DFT results

r²SCAN predicts that Al3Cu2Ni (Cmmm) has a plasma frequency of 6.38 eV, a rms Fermi velocity of 11.3 ×10⁵ m/s, a resistivity times mean free path of 13.9 ×10⁻¹⁶ Ω m², a lowest plasma frequency of 6.04 eV, a highest plasma frequency of 6.75 eV and a resistivity times mean free path along best axis of 12.7 ×10⁻¹⁶ Ω m². r²SCAN gives Hf2ZrNb (P4/mmm) a plasma frequency of 4.74 eV, a rms Fermi velocity of 3.63 ×10⁵ m/s, a resistivity times mean free path of 8.47 ×10⁻¹⁶ Ω m², a lowest plasma frequency of 4.28 eV, a highest plasma frequency of 4.96 eV and a resistivity times mean free path along best axis of 7.72 ×10⁻¹⁶ Ω m². r²SCAN gives GaIrTi2 (Cmmm) a plasma frequency of 4.30 eV, a rms Fermi velocity of 4.10 ×10⁵ m/s, a resistivity times mean free path of 11.8 ×10⁻¹⁶ Ω m², a lowest plasma frequency of 3.24 eV, a highest plasma frequency of 5.32 eV and a resistivity times mean free path along best axis of 7.96 ×10⁻¹⁶ Ω m². r²SCAN predicts that Pd2Mg5Sc4 (P2/m) has a plasma frequency of 3.16 eV, a rms Fermi velocity of 3.46 ×10⁵ m/s, a resistivity times mean free path of 18.6 ×10⁻¹⁶ Ω m², a lowest plasma frequency of 2.84 eV, a highest plasma frequency of 3.69 eV and a resistivity times mean free path along best axis of 15.0 ×10⁻¹⁶ Ω m².